Simulation summary

| crystal | space group | system | method | remark | result |
|---|---|---|---|---|---|
| Pd4 Sb4 Ti1 Zr2 | I-42m, No. 121 | mobile holes (h⁺) | r2SCAN + spin-orbit coupling | The undoped crystal's own electrons and holes change the coefficient by 10 μV/K or more up to 10¹⁸ per cm³ at 600 K and up to 10¹⁹ at 900 K, and the second set's often at heavier doping and lower temperature too. Those values hang on the gap, and on giving electrons and holes the same relaxation time. HSE06 gives these bands a gap of 0.79 eV | largest ratio of power factor to scattering time at 300 K with a thermopower of at least 100 μV/K in magnitude 9.5 ×10¹⁰ W/(m K² s) |
| Al1 Co2 Ni1 | Fm-3m, No. 225 | - | PET-OMat-S (machine-learned potential) | - | V/N 11.3 Å3/atom |
| epsilon1-Cu3Ge | Pmmn, No. 59 | +1% biaxial strain parallel to (001) | GGA-PBEsol | - | electronic DOS in a window of about ±0.2 eV centered on the Fermi energy 0.268 states/eV per atom; E(ε) − E(0) 1.219 meV atom⁻¹; average of the two in-plane principal stresses (tension taken as positive) 1.800 GPa |
| Se2 Te1 Zn3 | P3m1, No. 156 | neutral tellurium self-interstitial, 48-site supercell | r²SCAN | - | computed max. energy gap near EF 0.568 eV; computed electronic gap between occupied and empty levels 0.568 eV |
| Ta1 V5 W2 | I4/mmm, No. 139 | - | PET-MAD-S 1.6 (machine-learned potential) | - | bulk modulus B 177 GPa |
| Sm2Re3Si5 | P4/mnc | - | r²SCAN | - | plasma energy 1.85 eV; Fermi-surface rms average of vF 2.55 ×10⁵ m/s; interconnect figure of merit ρλ 39.4 ×10⁻¹⁶ Ω m²; plasma frequency along the direction where it is lowest 1.15 eV; highest plasma frequency ωp in any direction 2.75 eV; ρ0λ along the best axis 18.6 ×10⁻¹⁶ Ω m² |
| C18H13ClN2O | P-1, No. 2 | - | r2SCAN+rVV10 | - | principal EFG component Vzz at the O site 14.5 ×10²¹ V/m²; asymmetry parameter η of the O EFG tensor 0.34; magnitude of e²qQ/h at the O site 8.95 MHz; highest zero-field quadrupole resonance frequency of the O nuclei 2.63 MHz; principal EFG component Vzz at the Cl site 35.0 ×10²¹ V/m²; asymmetry parameter η of the Cl EFG tensor 0.11 |
| B1 Be4 Li1 N4 | Pmmn, No. 59 | - | diffusion Monte Carlo on cohesion (with LDA's fixed nodes) | - | cohesive energy E_coh from diffusion quantum Monte Carlo 5.07 eV atom⁻¹ |